Calculated properties

Sc2HfN3 (P-3m1) was studied in PET-OMat-S (machine-learned potential), where its B0 equals 215 GPa.
trirutile Ta2VO6 was studied in r2SCAN meta-GGA, where its B0 equals 209 GPa.
Within rVV10, C6H10Cl4N4Ni (P-1) is found to have a B0 of 15 GPa.
Within r2SCAN+rVV10, NaGdS2 (R-3m) is found to have a B0 of 50 GPa.
Within r2SCAN meta-GGA, CoGa5 (I4/mcm) is found to have a B0 of 96 GPa.
tetragonal zirconium germanide (Zr5Ge4) (P41212) was studied in r2SCAN meta-GGA, where its B0 equals 132 GPa.
Within MACE-MPA-0 (machine-learned potential), orthorhombic indium gallium antimonide (InGaSb2) (C222) is found to have a B0 of 47 GPa.
Within MACE-MPA-0 (machine-learned potential), Si4Se5S (C2/m) (remark: doubtful: it relaxed to a cell whose proportions differ from the given one's by over 8%) is found to have a B0 of 31 GPa.